DFT results

PBE run on Nb6PdPt (space group P4/mmm) finished: unit cell volume (Z = 1) = 138.4 Å³, volume per atom = 17.30 Å³
MACE-MPA-0 (machine-learned potential) run on CdGaInSe2Te2 (space group C2) finished: cell volume V = 455.0 Å³, number of atoms in the cell = 14
r2SCAN run on berlinite-type boron phosphate finished: cell volume V = 172.4 Å³, number of formula units Z = 3
LDA run on NiRu2Sn3 (space group Cmmm) finished: cell volume V = 216.9 Å³, number of atoms in the cell = 12, volume per atom = 18.08 Å³
PET-MAD-S 1.6 (machine-learned potential) run on GaAl2BN4 (space group Pmm2) finished: cell volume (Z = 1) = 75.38 Å³
PBE+D3 run on silver iodate (space group Pca21) finished: conventional cell volume = 620.8 Å³, number of formula units Z = 8
PET-MAD-S 1.6 (machine-learned potential) run on BaHfO6SrTi (space group F-43m) finished: volume of the conventional unit cell = 530.5 Å³, number of formula units Z = 4
PBEsol run on Cl6HoNa3 (space group P21/c) finished: cell volume V = 492.4 Å³, number of formula units Z = 2
PBEsol run on AlIn5P6 (space group Pm) finished: unit-cell volume = 293.7 Å³, number of atoms in the cell = 12
r2SCAN run on Nb8Sn (space group Fmmm) finished: volume of the conventional unit cell (Z = 4) = 661.9 Å³
PBEsol run on B4ScTi (space group Immm) finished: conventional cell volume = 108.6 Å³, number of atoms in the cell = 12, volume per atom = 9.053 Å³
HSEsol run on CaTiTeO6 (space group P312) finished: unit cell volume (9 atoms) = 112.6 Å³, volume per atom = 12.51 Å³
HSE12 run on As2B2GaN (space group P3m1) finished: volume of the unit cell = 77.72 Å³, number of formula units Z = 1, volume per atom = 12.95 Å³
PET-OMAD-S (machine-learned potential) run on RbNbS3 (space group Amm2) finished: unit cell volume = 235.1 Å³, number of atoms in the cell = 10
r2SCAN run on O8PrRbW2 (space group C2/c) finished: cell volume = 683.5 Å³, number of formula units Z = 4
GFN1-xTB (tight binding) run on As2Ga3InP2 (space group R3m) finished: conventional cell volume (hexagonal axes) = 566.7 Å³, number of formula units Z = 3, volume per atom = 23.61 Å³